Computed values

anisotropic Eliashberg theory in r²SCAN run on Ba2CaGe2N2 (P21/m) finished: Tc within anisotropic Migdal-Eliashberg theory at the r2SCAN level = 0.0 K